DFT results

tantalum tungsten nitride Ta₂W₃N₅ (Cm)
functional: r²SCAN
cell volume V: 209.4 Å³
number of formula units Z: 2
volume per atom: 10.47 Å³